Computed values

DFT (r2SCAN) predicts that Y5ZnAl4 intermetallic (P4/mmm) has a bulk resistivity times mean free path along the axis where the product is largest of 47.4 ×10⁻¹⁶ Ω m².